Crystal & Symmetry & Case & Functional & Cubic forces at classical thermal displacements percent of harmonic & Four phonon percent of heat carrying phonons scattering & Tunnelling percent of conductivity \\
\hline
GaSCl & Pmn2$_{1}$, #31 & at a temperature of 300 K & r2SCAN+rVV10 & 18 & 24 & 2 \\
kyanite-type Al$_{2}$GeO$_{5}$ & - & at a temperature of 600 K & r2SCAN & 17 & 4 & 11 \\